Calculated properties

[PET-OMat-S+D3(BJ) (machine-learned potential)] GeBiTe3 (space group R-3): cell volume V (hexagonal axes) = 964.5 Å³, number of formula units Z = 6, volume per atom = 32.15 Å³
[r2SCAN] TiNiSi4 (space group R-3m): unit cell volume (hexagonal axes, Z = 3) = 262.8 Å³
[PET-OMAD-S (machine-learned potential)] KAlSe2 (space group I4/mcm): volume of the conventional unit cell = 404.7 Å³, number of atoms in the cell = 16
[PET-OMat-S (machine-learned potential)] TaNiSi (space group F-43m): unit cell volume = 181.1 Å³, number of atoms in the cell = 12
[PET-OMat-S (machine-learned potential)] Sc2AlP3 (space group Immm): volume of the conventional unit cell = 216.8 Å³, number of formula units Z = 2, volume per atom = 18.07 Å³
[r2SCAN+U] Li3NiF5 (space group Cm): unit cell volume = 170.5 Å³, number of atoms in the cell = 18, volume per atom = 9.470 Å³
[r2SCAN] LuSiNO2 (space group Imma): unit cell volume (Z = 4) = 187.2 Å³
[r2SCAN+U+rVV10] Na2Co5O10 (space group P-1): unit cell volume = 185.6 Å³, number of atoms in the cell = 17, volume per atom = 10.92 Å³
[PBE] InAlO3 (space group P6_3/mmc): cell volume V (Z = 2) = 114.1 Å³, volume per atom = 11.41 Å³
[PBE] platinum (Pt): cell volume (4 atoms) = 62.44 Å³
[HSE06] caesium cadmium triiodide (CsCdI3) (space group C2/m): unit cell volume = 1183 Å³, number of atoms in the cell = 20, volume per atom = 59.14 Å³
[r2SCAN] lead zinc tungstate (Pb2ZnWO6) (space group C2): volume of the unit cell = 278.4 Å³, number of formula units Z = 2
[r2SCAN+D3(BJ)] auric chloride (AuCl3) (space group P2_1/c): unit-cell volume = 414.2 Å³, number of formula units Z = 4
[r2SCAN] PdSc2O4 (space group Cmce): cell volume V = 341.9 Å³, number of formula units Z = 4, volume per atom = 12.21 Å³
[r2SCAN] CaBi2O6 (space group I4/m): unit cell volume (72 atoms) = 1269 Å³, volume per atom = 17.63 Å³
[MACE-MPA-0 (machine-learned potential)] RbYbSe2 (space group R-3m) (remark: doubtful: it relaxed to a cell whose proportions differ from the given one's by over 8%): unit cell volume (hexagonal axes) = 398.3 Å³, number of formula units Z = 3
[r2SCAN] Sc11Ga20ReO48 (space group F222): volume of the unit cell = 3398 Å³, number of formula units Z = 4
[LDA] B1 vanadium(IV) carbide: unit cell volume = 68.41 Å³, number of atoms in the cell = 8, volume per atom = 8.552 Å³
[PBEsol] Gd6TeO12 (space group R-3): volume of the unit cell (hexagonal axes) = 794.5 Å³, number of formula units Z = 3, volume per atom = 13.94 Å³
[SevenNet-l3i5 (machine-learned potential)] ScCuS2 (space group P3m1): unit cell volume = 73.26 Å³, number of atoms in the cell = 4
[r2SCAN+rVV10] In2HfGeTe6 (space group P21/m): cell volume V = 625.2 Å³, number of formula units Z = 2
[r2SCAN+U] WMo2O6 (space group P321): cell volume = 320.2 Å³, number of formula units Z = 3, volume per atom = 11.86 Å³
[MACE-MPA-0 (machine-learned potential)] CdZrO3 (space group Pm-3m): conventional cell volume (Z = 1) = 71.68 Å³
[rev-vdW-DF2] AlSb7(PO4)8 (space group Cm): cell volume (96 atoms) = 1324 Å³, volume per atom = 13.79 Å³